crystal & symmetry & theory & formation enthalpy [eV/atom] \\
\hline
Au$_2$In & #140 & PET-OMat-S (machine-learned potential) & -0.14 \\